{"formula": "Mo(110) on TaN(001) (rock salt structure)", "xc": "r2SCAN+rVV10", "wetting angle [deg]": 83.5, "interfacial distance [angstrom]": 2.10}